Simulation summary

| compound | symmetry | method | result |
|---|---|---|---|
| tetragonal Ta₅B₂As | I4/mcm | r2SCAN | mean Bader charge (Ta) 0.88 e; mean Bader charge (B) -1.42 e; mean Bader charge (As) -1.58 e |
| monoclinic MoCa₂O₄F | C2/m | r²SCAN+U | mean Bader charge (Ca) 1.61 e; mean Bader charge (Mo) 2.58 e; mean Bader charge (O) -1.24 e; mean Bader charge (F) -0.84 e |
| cubic double perovskite Sr2MnWO6 | Fm-3m | r²SCAN+U | mean Bader charge (Sr) 1.66 e; mean Bader charge (Mn) 1.57 e; mean Bader charge (W) 3.18 e; mean Bader charge (O) -1.35 e |
| rhombohedral Ga₂KCsI₈ | R3̄ | r²SCAN+rVV10 | mean Bader charge (Cs) 0.85 e; mean Bader charge (K) 0.84 e; mean Bader charge (Ga) 1.05 e; mean Bader charge (I) -0.48 e |
| monoclinic ordered Y₃In₁.₅Al₀.₅ | P2₁/m | r2SCAN | mean Bader charge (Y) 1.23 e; mean Bader charge (In) -1.76 e; mean Bader charge (Al) -2.10 e |
| tetragonal ZnIrBa₂N | P4/mmm | r²SCAN+rVV10 | mean Bader charge (Ba) 1.19 e; mean Bader charge (Ir) -0.39 e; mean Bader charge (Zn) -0.72 e; mean Bader charge (N) -1.27 e |
| monoclinic K₃EuAs₂O₈ | P2₁/m | r2SCAN | mean Bader charge (K) 0.87 e; mean Bader charge (Eu) 2.19 e; mean Bader charge (As) 2.78 e; mean Bader charge (O) -1.30 e |
| orthorhombic Zn₂MnH₅ | Imm2 | r2SCAN | mean Bader charge (Mn) 0.49 e; mean Bader charge (Zn) 0.73 e; mean Bader charge (H) -0.39 e |
| tetragonal Ag₄Pd₅Mg | P4/mmm | r2SCAN | mean Bader charge (Mg) 1.59 e; mean Bader charge (Pd) -0.39 e; mean Bader charge (Ag) 0.09 e |
| tetragonal PtNb₂ | P4₂/mnm | r2SCAN | mean Bader charge (Nb) 0.80 e; mean Bader charge (Pt) -1.60 e |
| monoclinic GaCuBa₂S₄ | P2₁/m | r2SCAN | mean Bader charge (Ba) 1.49 e; mean Bader charge (Cu) 0.51 e; mean Bader charge (Ga) 1.25 e; mean Bader charge (S) -1.19 e |
| Bi5Os2O12 | C2/m | r2SCAN | mean Bader charge (Bi) 1.97 e; mean Bader charge (Os) 2.06 e; mean Bader charge (O) -1.17 e |
| RaMgF4 | Cmc21 | r2SCAN | mean Bader charge (Ra) 1.77 e; mean Bader charge (Mg) 1.79 e; mean Bader charge (F) -0.89 e |
| rhombohedral InRhNi₂Sc₄ | R3̄m | r2SCAN | mean Bader charge (Sc) 1.50 e; mean Bader charge (Ni) -1.31 e; mean Bader charge (Rh) -2.10 e; mean Bader charge (In) -1.28 e |
| orthorhombic Cu₂IrCa₃ | Pnma | r2SCAN | mean Bader charge (Ca) 1.32 e; mean Bader charge (Ir) -1.77 e; mean Bader charge (Cu) -1.09 e |
| Cs3Cr2I9 | R-3c | r²SCAN+U+rVV10 | mean Bader charge (Cs) 0.83 e; mean Bader charge (Cr) 1.26 e; mean Bader charge (I) -0.56 e |
| monoclinic ordered HfSe₁.₅S₁.₅ | Pm | r²SCAN+rVV10 | mean Bader charge (Hf) 2.08 e; mean Bader charge (Se) -0.81 e; mean Bader charge (S) -0.58 e |
| monoclinic Sn₆AuSe₃S₂ | C2/m | r²SCAN+rVV10 | mean Bader charge (Au) -0.92 e; mean Bader charge (Sn) 0.93 e; mean Bader charge (Se) -0.86 e; mean Bader charge (S) -1.04 e |
| triclinic V₃TiO₈ | P1 | r²SCAN+U | mean Bader charge (Ti) 2.35 e; mean Bader charge (V) 2.21 e; mean Bader charge (O) -1.12 e |
| cubic InTi₆Sb | Pm3̄ | r2SCAN | mean Bader charge (Ti) 0.58 e; mean Bader charge (In) -1.64 e; mean Bader charge (Sb) -1.83 e |
| monoclinic LaSrO₂At | P2₁/m | r²SCAN+rVV10 | mean Bader charge (Sr) 1.56 e; mean Bader charge (La) 2.00 e; mean Bader charge (O) -1.40 e; mean Bader charge (At) -0.77 e |
| monoclinic Ni₄Ti₂HfAs₄ | Pm | r2SCAN | mean Bader charge (Hf) 1.70 e; mean Bader charge (Ti) 1.42 e; mean Bader charge (Ni) -0.20 e; mean Bader charge (As) -0.94 e |
| orthorhombic C₈H₆Br₂CdN₄ | Cmcm | r²SCAN+rVV10 | mean Bader charge (Cd) 1.16 e; mean Bader charge (C) 0.27 e; mean Bader charge (N) -0.71 e; mean Bader charge (H) 0.12 e; mean Bader charge (Br) -0.62 e |
| hexagonal BiZr₄SbP₂ | P6̄m2 | r2SCAN | mean Bader charge (Zr) 1.57 e; mean Bader charge (Bi) -1.16 e; mean Bader charge (Sb) -1.27 e; mean Bader charge (P) -1.93 e |
| orthorhombic terbium sesquiselenide | Pnma | r2SCAN | mean Bader charge (Tb) 1.87 e; mean Bader charge (Se) -1.25 e |
| orthorhombic ZnV₂O₁₀P₂ | Fdd2 | r²SCAN+U | mean Bader charge (Zn) 1.47 e; mean Bader charge (V) 2.23 e; mean Bader charge (P) 3.88 e; mean Bader charge (O) -1.37 e |
| orthorhombic CuLa₂FrS₄ | Cmcm | r²SCAN+rVV10 | mean Bader charge (Fr) 0.80 e; mean Bader charge (La) 1.90 e; mean Bader charge (Cu) 0.46 e; mean Bader charge (S) -1.26 e |
| Ba2Ca2Bi2O | I4/mmm | r²SCAN+rVV10 | mean Bader charge (Ba) 1.28 e; mean Bader charge (Ca) 1.42 e; mean Bader charge (Bi) -1.92 e; mean Bader charge (O) -1.55 e |
| Nb3AuSn | P21/m | r2SCAN | mean Bader charge (Nb) 0.56 e; mean Bader charge (Au) -1.13 e; mean Bader charge (Sn) -0.56 e |
| orthorhombic Ga₄RuLa | Cmcm | r2SCAN | mean Bader charge (La) 1.41 e; mean Bader charge (Ru) -0.97 e; mean Bader charge (Ga) -0.11 e |
| orthorhombic Zn₂Pd₃Mg₂ | Cmmm | r2SCAN | mean Bader charge (Mg) 1.58 e; mean Bader charge (Pd) -1.22 e; mean Bader charge (Zn) 0.25 e |
| ScAuAl2 | Cmcm | r2SCAN | mean Bader charge (Sc) 1.51 e; mean Bader charge (Au) -3.01 e; mean Bader charge (Al) 0.75 e |